{"compound": "KVTeO₅", "space_group": "P2₁/c", "method": "r2SCAN", "E_ST (electron) [eV]": 1.25, "electron polaron level below the CBM [eV]": 2.62, "V-centered electron polaron level depth [eV]": 2.62}
{"compound": "NaVO2(OH)2", "space_group": "Fdd2", "method": "r2SCAN", "E_ST (electron) [eV]": 1.35, "electron polaron level below the CBM [eV]": 3.60, "V-centered electron polaron level depth [eV]": 3.60}
{"compound": "RbAcMo₂O₈", "space_group": "I4/m", "method": "r2SCAN", "E_ST (electron) [eV]": 0.87, "electron polaron level below the CBM [eV]": 1.98, "Mo-centered electron polaron level depth [eV]": 1.98}